r²SCAN run on CsRb(BF4)2 in R-3m, no. 166 finished: cell volume V (hexagonal axes) = 601.2 Å³, number of atoms in the cell = 36
PET-MAD-S 1.6 (machine-learned potential) run on Cd3Zn3S4Se2 in P3m1 finished: cell volume V = 281.3 Å³, number of atoms in the cell = 12
r²SCAN run on Sc2Ir5Sn in Pbam finished: cell volume V (Z = 2) = 252.2 Å³
MACE-MPA-0 (machine-learned potential) run on CrFeGe2 in Fm-3m, no. 225 finished: cell volume V (16 atoms) = 207.1 Å³
r²SCAN run on ZnV2O6 in Amm2 finished: cell volume V = 266.9 Å³, number of atoms in the cell = 18, volume per atom = 14.83 Å³
GGA-PBE run on elemental tin in Cmcm, no. 63 finished: cell volume V (24 atoms) = 952.6 Å³
r2SCAN+rVV10 run on Cs3Ga7Si6Sb4 in F-43m, no. 216 finished: cell volume V (160 atoms) = 4050 Å³
LDA run on mercuric telluride in P63mc, no. 186 finished: cell volume V (Z = 6) = 403.3 Å³, volume per atom = 33.61 Å³
GGA-PBE run on Ni5CuSi2 in P4/mmm, no. 123 finished: cell volume V = 87.60 Å³, number of atoms in the cell = 8
r2SCAN+U run on KCuAlO3 in Pmma, no. 51 finished: cell volume V (Z = 2) = 169.7 Å³
r2SCAN+U run on Rb2WF7 in C2/c, no. 15 finished: cell volume V (Z = 4) = 679.6 Å³
WC run on Li2Pt in P6/mmm finished: cell volume V (Z = 1) = 40.14 Å³
r²SCAN run on CsRbPdS2 in Imm2, no. 44 finished: cell volume V = 280.6 Å³, number of formula units Z = 2, volume per atom = 28.06 Å³
GGA-PBEsol run on CdMg3Te4 in R3m finished: cell volume V (hexagonal axes, 24 atoms) = 805.7 Å³, volume per atom = 33.57 Å³
r²SCAN run on HfTi3C3N in P21/m, no. 11 finished: cell volume V = 169.3 Å³, number of formula units Z = 2
r²SCAN run on Rh2PtZn8 in Immm, no. 71 finished: cell volume V (Z = 2) = 311.7 Å³
r²SCAN run on Mg2GaSbN4 in Pmn21, no. 31 finished: cell volume V (Z = 2) = 205.3 Å³
r2SCAN-L run on pyrite-type NiS2 in Pa-3 finished: cell volume V (Z = 4) = 184.8 Å³
MACE-MPA-0 (machine-learned potential) run on ZrNbC2 in R-3m, no. 166 finished: cell volume V (hexagonal axes, Z = 3) = 146.3 Å³
GGA-PBEsol run on MgCu2SiS2TeSe in P1 finished: cell volume V (8 atoms) = 168.2 Å³
r²SCAN run on Hf3TiO4 in P-6m2, no. 187 finished: cell volume V = 91.52 Å³, number of formula units Z = 1
PET-MAD-S 1.6 (machine-learned potential) run on LaRu2GeSi in I4mm, no. 107 finished: cell volume V = 184.3 Å³, number of atoms in the cell = 10
HSEsol run on MoW5 in C2/m, no. 12 finished: cell volume V = 185.9 Å³, number of atoms in the cell = 12
RPBE run on Os2BSb in P21, no. 4 finished: cell volume V (Z = 2) = 135.2 Å³
GGA-PBEsol run on Cs3NbSe2Te2 in Fmm2, no. 42 finished: cell volume V = 1380 Å³, number of formula units Z = 4
LDA run on Y6BiO12 in R-3, no. 148 finished: cell volume V (hexagonal axes) = 765.2 Å³, number of formula units Z = 3
r²SCAN run on BaThN2 in P63/mmc finished: cell volume V (8 atoms) = 157.1 Å³
r²SCAN run on delafossite AgScO2 in R-3m, no. 166 finished: cell volume V (hexagonal axes, Z = 3) = 165.4 Å³, volume per atom = 13.78 Å³
GGA-PBEsol run on Al3TaO7 in C2221 finished: cell volume V = 441.1 Å³, number of formula units Z = 4
r²SCAN run on VCoGe in P63mc, no. 186 finished: cell volume V (Z = 2) = 77.78 Å³, volume per atom = 12.96 Å³
GGA-PBEsol run on half-Heusler VFeSb finished: cell volume V (12 atoms) = 187.2 Å³, volume per atom = 15.60 Å³
PET-MAD-S 1.6 (machine-learned potential) run on PbSn4SeTe4 in I4/mmm finished: cell volume V = 639.5 Å³, number of atoms in the cell = 20